Q: What does r²SCAN+rVV10 with HSE06 band edges give for a V(P) center in monoclinic Ba₂CaAl₂P₄ (barium calcium aluminum phosphide) (C2/m) (Wyckoff position 4i (0.47, 0, 0.25)) (remark: further charges may be stable)?
A: The unpaired electron count at charge +2 is 1 and the unpaired electron count at charge +1 is 0.00.

Task: estimate the r²SCAN+U result for monoclinic V₂O₃.
Answer: magnetic moment per atom 0.00 Bohr magnetons per atom

Task: estimate the DFT-r2SCAN result for orthorhombic Sr₂TmNbO₆ (strontium thulium niobium oxide) (Imm2).
Answer: EFG tensor eigenvalue V_zz for Sr -1.04 ×10²¹ V/m², η of the EFG at Sr 0.04, absolute value of the nuclear quadrupole coupling constant of strontium 7.64 MHz, highest nuclear quadrupole resonance frequency of strontium 1.27 MHz, EFG tensor eigenvalue V_zz for Nb 0.37 ×10²¹ V/m² and η of the EFG at Nb 0.19

Q: What does SevenNet-l3i5 (machine-learned potential) give for tetragonal Pt-Cu-Al compound PtCu₂Al (100) (I-4m2) (5.6 Å slab)?
A: The surface formation energy is 1.65 J/m².

Task: estimate the DFT-PBEsol result for cubic Fe₁₁Si₅ (iron silicide) (Pm-3m).
Answer: spin-resolved e-ph coupling parameter λ (minority spin) 0.10 and λ_tr (minority spin) 0.12

Task: estimate the MACE-MPA-0 (machine-learned potential) result for orthorhombic TiFeSi (titanium iron silicide) (Pnma).
Answer: softest optical mode frequency at q = 0 (negative if unstable) 110.5 cm^-1

Task: estimate the PET-OMat-S+D3(BJ) (machine-learned potential) result for tetragonal In₂GaAlSb₄ (indium gallium aluminum antimonide) (P-4m2) (remark: without LO-TO splitting).
Answer: highest Γ-point phonon frequency 312 cm^-1

Q: What does r²SCAN with HSE06 band edges give for an As(Ge) center in LT-TiPtGe (remark: further charges may be stable)?
A: The trap level E_t − E_v (+/0) is 1.61 eV and the trap depth E_c − E_t (+/0) is 0.02 eV.